Calculated properties

Fe8Co2GaSn (#139)
functional: HSEsol
near-Fermi-level density of states (DOS, window half-width ≈ 0.4 eV): 0.380 states/eV per atom
electron spin polarization in an energy window around EF: -38.85 %
maximum spin magnetic moment on a single atom: 3.154 μB

niobium triiodide (NbI3) (#59), (001) facet
functional: r²SCAN+rVV10
surface energy per unit area: 0.16 J m⁻²

YAg6Al4 (#187), H_i^{×}, pure-element reservoirs, 33-atom supercell
functional: r²SCAN
formation enthalpy: 0.48 eV

Y3Zn2Ga9 (#71)
functional: r²SCAN
plasma energy ħω_p: 4.34 eV
root-mean-square Fermi velocity: 7.50 ×10⁵ m/s
ρλ: 21.4 ×10⁻¹⁶ Ω m²
lowest Drude plasma frequency: 4.13 eV
largest principal value of ωp: 4.45 eV
ρλ product along the best axis: 19.4 ×10⁻¹⁶ Ω m²